Calculated properties

- Y$_{6}$NiIr$_{5}$ (Cmmm): DFT-r2SCAN saturation magnetisation μ_0M_s 0.038 T, degree of spin polarisation at the Fermi energy 24 %